- NbZr₅C₆ (P-3m1): PET-OMAD-S (machine-learned potential) bulk elastic modulus 230 GPa
- Zn₆As₂Se₃ (I-4m2): r2SCAN+rVV10 bulk elastic modulus 69 GPa
- LaY₂Ni₄Al₂ (C2/m): r2SCAN bulk elastic modulus 95 GPa
- Cr₂TiSe₄ (C2/m): r2SCAN bulk elastic modulus 73 GPa
- Na₃MoCl₆ (P-31c): r2SCAN+U+rVV10 bulk elastic modulus 24 GPa
- Ni5O4(AsO4)2 (C2): r2SCAN+U bulk elastic modulus 113 GPa
- Li4Fe(As3O9)2·4H2O (P-1): r2SCAN+U bulk elastic modulus 21 GPa
- Cs2Ni(SO4)2·6H2O (P21/c): r2SCAN+U bulk elastic modulus 28 GPa
- PtSbS₄ (C2/m): r2SCAN+rVV10 bulk elastic modulus 40 GPa
- ThFe₂Al₁₀ (Cmcm): r2SCAN bulk elastic modulus 101 GPa
- PtSbAs (P2₁3): r2SCAN bulk elastic modulus 133 GPa
- La₃Sn₄ (Cmcm): r2SCAN bulk elastic modulus 57 GPa
- Ag2In2Zr2TeSe5 (Pm): PET-MAD-S 1.6 (machine-learned potential) bulk elastic modulus 31 GPa
- K2Si4O9 (P63/m): r2SCAN+rVV10 bulk elastic modulus 105 GPa
- CaMn₈S₁₆ (P-3m1): r2SCAN+rVV10 bulk elastic modulus 46 GPa
- LaCuAu4Ga2 (R-3m): r2SCAN bulk elastic modulus 104 GPa
- MgO₂ (P-6m2): r2SCAN bulk elastic modulus 134 GPa
- ordered Cd₀.₅Zn₀.₅Se (I-42d): r2SCAN+rVV10 bulk elastic modulus 61 GPa
- Ag₂Cr₃SbS₈ (R-3m): r2SCAN bulk elastic modulus 83 GPa
- Y₂Rh₃Sn₅ (Cmc2₁): r2SCAN bulk elastic modulus 110 GPa
- ZnInGaTeS₃ (P1): r2SCAN+rVV10 bulk elastic modulus 44 GPa
- TaNi2Te2 (Pnma): r2SCAN+rVV10 bulk elastic modulus 54 GPa
- Y₂V₂O₇ (Fd-3m): r2SCAN+U bulk elastic modulus 211 GPa
- NH₄(HF)₃F (R3c): r2SCAN+rVV10 bulk elastic modulus 22 GPa
- Pt10InGa (C2/m): PBEsol bulk elastic modulus 252 GPa
- RbLuTe2 (P63/mmc): HSE06 bulk elastic modulus 30 GPa
- BaAuBi (P6₃/mmc): r2SCAN+rVV10 bulk elastic modulus 47 GPa
- Li2Ni4AsP3 (Amm2): r2SCAN bulk elastic modulus 120 GPa
- Cu₂SnSeS₂ (Cmc2₁): r2SCAN+rVV10 bulk elastic modulus 73 GPa
- MnCo₂Al₄ (R-3m): r2SCAN bulk elastic modulus 145 GPa
- La₂Ir₂Ni (Immm): PET-OMat-S (machine-learned potential) bulk elastic modulus 108 GPa
- Ga₂NP (Pmn2₁): SOGGA11 bulk elastic modulus 121 GPa